When zinc-blende ZnSe (F-43m) is calculated with PBE0, the zone-center transverse-optic mode frequency ωTO is 203 cm-1. Experimentally, it has a zone-centre TO phonon of 207 cm⁻¹ (zincblende, 298 K, Raman scattering). We ran GGA-PBE on zincblende aluminium arsenide (No. 216) and found that its zone-center transverse-optic mode frequency ωTO is 346 cm-1. When it is measured, the zone-centre TO phonon is 362 cm⁻¹ (300 K).